Calculated properties

At the rVV10 level, Mg2BrI3 (space group Pm) shows a unit cell volume (6 atoms) of 197.5 Å³.

At the PET-OMat-S (machine-learned potential) level, Nb$_3$W$_2$Mo (space group P3m1) shows a unit cell volume of 102.2 Å³ and a number of atoms in the cell of 6.

At the r2SCAN meta-GGA level, BaMg$_2$O$_3$ (space group P$\bar{3}$m1) shows a unit cell volume of 76.32 Å³ and a number of atoms in the cell of 6.

According to HSE06+D3, (SF$_3$)(BF$_4$) (space group R3m) has a unit cell volume (hexagonal axes, Z = 3) of 402.3 Å³.

According to DFT (PBEsol), LaYAl2O6 (space group P4/mmm) has a unit cell volume of 104.0 Å³ and a number of atoms in the cell of 10.

According to DFT-LDA, SrAg$_2$Zn$_2$ (space group I4/mmm) has a cell volume of 199.6 Å³, a number of formula units Z of 2 and a volume per atom of 19.96 Å³.

At the r2SCAN meta-GGA level, Sn$_3$Si (space group P$\bar{1}$) shows a volume of the conventional unit cell of 2502 Å³, a number of formula units Z of 20 and a volume per atom of 31.28 Å³.

At the HSE06 hybrid DFT level, MgCd$_2$Hg$_2$Se$_5$ (space group R3m) shows a unit cell volume (hexagonal axes) of 860.2 Å³ and a number of formula units Z of 3.

At the HSE06 hybrid DFT level, Ti$_2$Zr$_2$GeSi (space group P4mm) shows a unit-cell volume (6 atoms) of 108.1 Å³.

At the r2SCAN meta-GGA level, Zr$_8$C$_3$Sb$_2$N$_3$ (space group P$\bar{3}$m1) shows a cell volume V (16 atoms) of 240.5 Å³.

According to r2SCAN+rVV10, TaNbRu2Co2 (space group Imm2) has a volume of the unit cell of 165.3 Å³, a number of atoms in the cell of 12 and a volume per atom of 13.77 Å³.

According to r2SCAN meta-GGA, Mg4CoIr6P6 (space group Im-3m) has a conventional cell volume of 494.0 Å³ and a number of atoms in the cell of 34.

According to r2SCAN meta-GGA, Ca$_3$Pd$_3$Zn (space group Cmcm) has a unit cell volume (28 atoms) of 615.7 Å³.

At the r2SCAN+rVV10 level, TlCdSbBr$_6$ (space group P312) shows a cell volume of 312.3 Å³, a number of formula units Z of 1 and a volume per atom of 34.70 Å³.

According to SevenNet-0 (machine-learned potential), BaSr3O8 (space group Pmm2) has a unit cell volume of 228.8 Å³ and a number of formula units Z of 1.

At the DFT (PBEsol) level, HfV$_2$N (space group P4/nmm) shows a volume of the unit cell (8 atoms) of 100.0 Å³ and a volume per atom of 12.51 Å³.